With DFT (r2SCAN), we obtain for W₃Al (space group P4/mmm) a conventional cell volume of 62.32 Å³ and a number of atoms in the cell of 4.

With r2SCAN+rVV10, we obtain for Zr₂CoNiSb₂ (space group P4̄m2) a cell volume of 111.9 Å³ and a number of atoms in the cell of 6.